First-principles data

SnSbF6 (space group Fm-3m) by r2SCAN -> theoretical band gap 0.00 eV
C6H14Cl2N2O2Zn (space group P-1) by r2SCAN+rVV10 -> mean Bader basin volume (N) 12.4 Å³, mean Bader basin volume (H) 5.9 Å³, mean Bader basin volume (Zn) 11.9 Å³, mean Bader basin volume (C) 9.3 Å³, mean Bader basin volume (O) 15.2 Å³, mean Bader basin volume (Cl) 33.3 Å³